Calculated properties

strontium gold silicide Sr<sub>2</sub>AuSi<sub>3</sub> (space group Fmmm, no. 69) by r2SCAN -> real part of the dielectric function at 633 nm 13, ε<sub>2</sub> at 633 nm 14